Calculated properties

monoclinic Ag<sub>2</sub>GeO<sub>2</sub>F<sub>2</sub> (space group C2/m, #12)
functional: r²SCAN
formation energy: -1.42 eV/atom

orthorhombic hafnium titanate (space group P2<sub>1</sub>2<sub>1</sub>2, #18)
functional: r²SCAN
remark: signs depend on the cell's orientation
piezoelectric strain coefficient (d14): -5.1 pC/N
piezoelectric strain coefficient (d25): -4.4 pC/N
piezoelectric strain coefficient (d36): 4.0 pC/N

monoclinic HfZrSeS<sub>5</sub> (space group Pm, #6)
functional: r2SCAN + spin-orbit coupling
remark: The undoped crystal's own electrons and holes change the coefficient by 10 μV/K or more up to 10¹⁸ per cm³ at 900 K, and the second set's often at heavier doping and lower temperature too. Those values hang on the gap, and on giving electrons and holes the same relaxation time. r2SCAN usually makes a gap too narrow. HSE06 gives these bands a gap of 1.76 eV
undoped Seebeck coefficient (best conducting, 600 K): 271 μV/K
undoped Seebeck coefficient (best conducting, 900 K): 170 μV/K
undoped Seebeck coefficient (second, 600 K): -1102 μV/K
undoped Seebeck coefficient (second, 900 K): -822 μV/K
undoped Seebeck coefficient (third, 600 K): 85 μV/K
undoped Seebeck coefficient (third, 900 K): 130 μV/K

MnSi4P4 (space group P1)
functional: r²SCAN
remark: has imaginary modes; without LO-TO splitting
highest zone-center phonon frequency: 509 cm-1

CaY7Bi2Se6 (space group Fm-3m)
functional: r2SCAN+rVV10
least plasma energy over polarisations: 3.99 eV
ratio of the second-greatest to the greatest of the three principal plasma energies: 1
share of sunlight that a flat surface absorbs: 52 %
transmittance of daylight through a film 200 nm thick: 4 %
plasmonic quality −ε1/ε2 at 555 nm: 0.00
reflectance at 555 nm: 14 %

monoclinic LaCu<sub>9</sub>Zn<sub>3</sub> (space group C2/m, #12)
functional: r²SCAN
permittivity at 633 nm (ε1): -15
permittivity at 633 nm (ε2): 13

tetragonal BaSrTe<sub>4</sub> (space group P4/nbm, #125)
functional: r2SCAN + spin-orbit coupling
remark: The undoped crystal's own electrons and holes change the coefficient by 10 μV/K or more up to 10¹⁸ per cm³ at 600 K and up to 10¹⁹ at 900 K, and the second set's often at heavier doping and lower temperature too. Those values hang on the gap, and on giving electrons and holes the same relaxation time. r2SCAN usually makes a gap too narrow. HSE06 gives these bands a gap of 0.94 eV
undoped Seebeck coefficient (a, 600 K): -28 μV/K
undoped Seebeck coefficient (a, 900 K): -29 μV/K
undoped Seebeck coefficient (c, 300 K): 64 μV/K

triclinic C<sub>16</sub>H<sub>13</sub>NO<sub>4</sub>S (space group P-1, #2)
functional: r2SCAN+rVV10 shifted to the HSE06 gap
refractive index at long wavelengths: 1.84
electronic permittivity: 3.40
refractive index at 589 nm: 1.92
birefringence at long wavelengths: 0.375
birefringence at 589 nm: 0.467
Abbe number: 13

cubic Cs<sub>2</sub>TlMoCl<sub>6</sub> (space group Fm-3m, #225)
functional: r2SCAN+U+rVV10
electrons per atom (filled shells, Cs 5p): 6.0
band centre from the valence band top (filled shells, Cs 5p): -6.94 eV
electrons per atom (filled shells, Tl 6s): 1.9
band centre from the valence band top (filled shells, Tl 6s): -2.84 eV
electrons per atom (filled shells, Tl 6p): 0.9
electrons per atom (filled shells, Mo 4d): 4.5

orthorhombic Mg<sub>2</sub>PdO<sub>4</sub> (space group Cmmm, #65)
functional: WC
remark: without LO-TO splitting
highest zone-center phonon frequency: 595 cm-1

monoclinic KBS<sub>4</sub>O<sub>12</sub>Cl<sub>4</sub> (space group Cc, #9)
functional: r²SCAN
electrons per atom (filled shells, K 3p): 6.0
band centre from the valence band top (filled shells, K 3p): -10.22 eV
electrons per atom (filled shells, B 2p): 1.1
band centre from the valence band top (filled shells, B 2p): -7.66 eV
electrons per atom (filled shells, S 3p): 1.4
band centre from the valence band top (filled shells, S 3p): -5.95 eV

rhombohedral Zn<sub>2</sub>SnSiO<sub>6</sub> (space group R3, #146), +1.2% (11-20) biaxial strain
functional: HSE06
calculated smallest direct gap: 3.850 eV